Computed values

the interface of β-Ga2O3 with β-AlIn0.5Ga0.5O3 on β-Al1.25In0.25Ga0.5O3(001) was studied in a dielectric-dependent hybrid+SOC (remark: this method failed a lab check: barrier for holes), where its valence-band edge of the first layer above that of the second layer equals -0.125 eV.
Pt at an interstitial site (Pt_{i}) in a-La40O60 (at.%) was studied in HSE06 (remark: this method missed its lab check; a learned potential made the glass), where its spread (1σ) across sites of the vertical defect level above Ev for charge +4 to +3 equals 1.20 eV, its spread (1σ) across sites of the vertical defect level above Ev for charge +3 to +2 equals 0.35 eV, its spread (1σ) across sites of the vertical defect level above Ev for charge +1 to +2 equals 0.08 eV, its spread (1σ) across sites of the vertical defect level above Ev for charge +1 to 0 equals 0.05 eV, its spread (1σ) across sites of the vertical defect level above Ev for charge 0 to +1 equals 0.26 eV and its spread (1σ) across sites of the vertical defect level above Ev for charge -1 to 0 equals 0.11 eV.
K2Ba(SO4)2 in R-3m was studied in r²SCAN, where its oxygen 2p occupation number per atom equals 5.0 and its DOS-weighted average of E − E_VBM over occupied O 2p states equals -2.42 eV.
Within PBEsol+SOC, niggliite (PtSn) is found to have a resistivity ρa at room temperature of 7.0 μΩ-cm and a c-axis resistivity at room temperature of 16 μΩ-cm.